Sc₄Hf₄Hg₃PbB₁₂ [P3m1, #156] by r2SCAN meta-GGA → total magnetic moment 0.00 μB/formula unit
K₄Ba₇Te₈ [C2/m, #12] by r2SCAN+rVV10 → total magnetic moment 0.00 μB/formula unit
TaMn₂Fe₂Cd [C2, #5] by HSE06 hybrid DFT (remark: another spin order may be lower) → total magnetic moment 9.82 μB/formula unit
BaCu₂Ge₂ [I4/mmm, #139] by r2SCAN meta-GGA → total magnetic moment 0.00 μB/formula unit
Pd₉Ni₂S [P4/mmm, #123] by HSE06 hybrid DFT (remark: doubtful; another spin order may be lower) → total magnetic moment 5.40 μB/formula unit
PrNi₂Ge₂ [I4/mmm, #139] by DFT (PBE) (remark: 4f moments left out) → total magnetic moment 0.00 μB/formula unit
ScNiBe [Cmcm] by r2SCAN meta-GGA → total magnetic moment 0.00 μB/formula unit
beta-silver telluride [P2₁/c, #14] by r2SCANh → total magnetic moment 0.00 μB/formula unit